Simulation summary

Compound & Functional & Remark & κ$_{e}$ + κ$_{ph}$ at 300 K [W/(m·K)] & Electronic thermal conductivity at 300 K [W/(m·K)] & Phonon thermal conductivity at 300 K [W/(m·K)] \\
\hline
amorphous Mo–Ti–W–B (54 at.% Mo, 10 at.% Ti, 6 at.% W and 30 at.% B) & r2SCAN & a learned potential made the glass; this method failed its lab check & 5.51 & 4.88 & 0.63 \\